Formula & Symmetry & Functional & Result \\
\hline
Sc$_{3}$N$_{2}$S & P6$_{3}$/mmc & DFT (r2SCAN) & volume of the unit cell (Z = 2) 159.7 Å³ \\
C16 copper dialuminide & - & HSE06+D3 & volume of the conventional unit cell (12 atoms) 167.6 Å³ \\
Li2AgPb & F-43m & DFT (r2SCAN) & unit cell volume 299.4 Å³; number of atoms in the cell 16 \\
CdHgS$_{2}$ & Pmc2$_{1}$ & DFT (r2SCAN) & cell volume V (8 atoms) 205.8 Å³; volume per atom 25.72 Å³ \\
In$_{2}$Al$_{8}$P$_{5}$Sb$_{4}$As & Cm & MACE-MPA-0 (machine-learned potential) & unit cell volume (40 atoms) 1007 Å³; volume per atom 25.17 Å³ \\
Ga$_{3}$AlN$_{3}$P & P3m1 & SG4 & cell volume (8 atoms) 104.9 Å³; volume per atom 13.12 Å³ \\
nickel oxyhydroxide (NiO(OH)) & Fdd2 & DFT (r2SCAN) & unit cell volume (Z = 16) 463.4 Å³ \\
In2Ga2AlAs5 & R3m & DFT-PBE & volume of the conventional unit cell (hexagonal axes) 779.1 Å³; number of atoms in the cell 30 \\
Sc$_{5}$Al$_{3}$ & I4/mmm & DFT-PBEsol & unit-cell volume 319.9 Å³; number of formula units Z 2 \\
TaIrGe & F-43m & DFT (r2SCAN) & unit-cell volume (Z = 4) 214.2 Å³ \\
La$_{5}$Si$_{3}$ & I4/mcm & vdW-DF-cx & unit cell volume (Z = 4) 857.0 Å³ \\
L21 Co$_{2}$MnAl & - & DFT (r2SCAN) & conventional cell volume (16 atoms) 181.4 Å³ \\
Zr2Ir2Cu & C2/c & DFT (r2SCAN) & unit cell volume (Z = 4) 341.4 Å³; volume per atom 17.07 Å³ \\
Ce$_{2}$YbUO$_{6}$ & P2$_{1}$/c & r²SCAN+U & unit-cell volume 310.6 Å³; number of formula units Z 2 \\
wurtzite InSb & P63mc & DFT-PBE & volume of the conventional unit cell (Z = 2) 146.0 Å³; volume per atom 36.51 Å³ \\
Rb$_{3}$InH$_{6}$ & P2$_{1}$/c & DFT (r2SCAN) & volume of the conventional unit cell 386.8 Å³; number of atoms in the cell 20 \\